DFT results

MgV4AlC2 [P-6m2, hexagonal] was studied in DFT (r2SCAN), where its electric field gradient Vzz at Mg equals -1.32 ×10²¹ V/m², its asymmetry parameter η of the Mg EFG tensor equals 0.00, its magnitude of the Mg quadrupole coupling constant equals 6.35 MHz, its position of the highest-frequency peak in the magnesium NQR spectrum equals 1.90 MHz, its electric field gradient Vzz at Al equals -3.68 ×10²¹ V/m² and its asymmetry parameter η of the Al EFG tensor equals 0.00.
HgGa4P4Se(11-20) [R3m, rhombohedral] (terminated by HgGa4P4Se over HgGa4P4Se) was studied in DFT (r2SCAN), where its change in distance of the outermost Se atoms from the slab midplane on relaxation equals 0.63 Å, its change in distance of the outermost P atoms from the slab midplane on relaxation equals 0.13 Å and its change in distance of the outermost Hg atoms from the slab midplane on relaxation equals -0.02 Å.
Within r2SCAN+rVV10, BaN [C2/m, monoclinic] (remark: without LO-TO splitting) is found to have a highest optical phonon frequency at Γ of 1494 cm-1.
Rb3CaNp2S6 [C2/m] was studied in hybrid DFT (HSE06), where its theoretical energy gap equals 0.62 eV.
Within hybrid DFT (HSE06), Pb2EuAl3O8 [Pn-3m, cubic] is found to have a theoretical min. direct gap of 2.74 eV.
Within DFT (r2SCAN), Mg14CdZnO16 [P4/mmm] is found to have a stiffness coefficient c11 of 294 GPa, a stiffness coefficient c12 of 102 GPa, a stiffness coefficient c13 of 102 GPa, a stiffness coefficient c33 of 293 GPa, a stiffness coefficient c44 of 138 GPa and a stiffness coefficient c66 of 139 GPa.
Within DFT-PBEsol, HfV4W [F-43m] (on the lattice of TiV4W) (remark: without LO-TO splitting) is found to have a highest optical phonon frequency at Γ of 397 cm-1.
MgCN2 [I-42d] (at 300 K) was studied in DFT (r2SCAN), where its median vg of heat-carrying phonons equals 2.8 km s⁻¹.
BaPd2In [P6_3/mmc, hexagonal] was studied in DFT (r2SCAN), where its worst-axis ρ0λ equals 42.2 ×10⁻¹⁶ Ω m².
Within DFT (r2SCAN), HoIr [Pm-3m, cubic] is found to have a N(EF) of 0.27 per eV per atom.
YbAg [Pm-3m, cubic] was studied in DFT (r2SCAN), where its unscreened free-electron (Drude) plasma energy equals 5.39 eV, its lowest plasmon energy equals 11.53 eV, its localized surface plasmon resonance quality factor −ε1/ε2 at 633 nm equals 0.58, its αs (opaque sample) equals 31 %, its T_lum (film thickness 10 nm) equals 39 % and its average interband ε₂ between 800 and 2500 nm equals 36.
Co2GaGe2 [P-3m1, trigonal] was studied in DFT (r2SCAN), where its formation energy per atom equals -0.07 eV/atom.
Within DFT (r2SCAN), a-ZrO2 with a Tc3W metal gate (remark: a learned potential made the glass; this method failed a lab check: effective work function on HfO₂) is found to have a Φm,eff of 4.21 eV.
ScZnGe2 [I4/mmm, tetragonal] was studied in DFT (r2SCAN), where its average net Bader charge per Sc atom equals 1.50 e, its average net Bader charge per Zn atom equals -0.02 e and its average net Bader charge per Ge atom equals -0.74 e.
VTiWSi6 [P2, monoclinic] (on the lattice of ZrTiWSi6) was studied in DFT-PBEsol, where its N(E) within ~0.2 eV of EF equals 0.437 states/eV per atom.
Within DFT (r2SCAN), CoNiZnGe [F-43m, cubic] is found to have a formation energy per atom of -0.13 eV/atom.